Computed values

r²SCAN gives tetragonal Sc$_3$Cs$_4$F$_{13}$ (P4/mmm) a magnetic moment of 0.00 μB/formula unit.

HSE06+D3 gives tetragonal CuSbAs$_2$ (I-42d) a magnetic moment of 0.00 μB/formula unit.

r2SCAN+rVV10 predicts that hexagonal Zn$_2$Cu$_2$ScSr$_2$K (P-6m2) has a magnetic moment of 0.00 μB/formula unit.

AM05 gives tetragonal AlCo$_3$Ti$_2$ (P4/mmm) (remark: another spin order may be lower) a magnetic moment of 1.58 μB/formula unit.